ordered Ga0.5Al0.5P [R3m] by DFT (r2SCAN) => unit cell volume (hexagonal axes) 247.0 Å³, number of atoms in the cell 12
ordered Sr0.5Ca0.5Ru2P2 [Cmmm] by DFT (PBEsol) => unit cell volume 330.4 Å³, number of atoms in the cell 20